Calculated properties

crystal	symmetry	method	result
LiMnP	P-62m	HSE	calculated minimum direct band gap 0.28 eV
Cs2Au2HgBi2	C2/m	HSE	calculated minimum direct band gap 2.06 eV; calculated band-gap energy (incl. SOC) 1.51 eV
I4KNa2Tl	P2/m	HSE	calculated minimum direct band gap 4.05 eV; calculated band-gap energy (incl. SOC) 3.55 eV; calculated minimum direct band gap with spin-orbit coupling 3.69 eV
Na2PuSe4Sr	P2/m	HSE	calculated minimum direct band gap 1.34 eV
F6NiV	P-1	GW (G0W0 from r2SCAN)	calculated minimum direct band gap 2.86 eV; calculated band-gap energy (incl. SOC) 2.84 eV; quasi-particle pole strength at the valence band top 0.68; renormalisation factor Z at the conduction-band minimum 0.67
BaGeO3	P-1	HSE	calculated minimum direct band gap 5.24 eV; calculated band-gap energy (incl. SOC) 5.23 eV
Bi4Pb7Te13	P-1	HSE	calculated minimum direct band gap 1.18 eV
CsSbS2	P21/c	HSE	calculated minimum direct band gap 2.79 eV; calculated band-gap energy (incl. SOC) 2.59 eV